formula; space group; functional; E_hull [meV per atom]; cohesive energy Ec [eV per atom]; crystal density [g cm⁻³]
Sr2Ag(AsO4)2; No. 12; r2SCAN meta-GGA; 21; 4.63; 4.49